Within r2SCAN, sodium indate in R3̄m is found to have a largest principal effective mass of holes of 14.818 mₑ and a VB1–VB2 splitting at the VBM of 0.00 eV.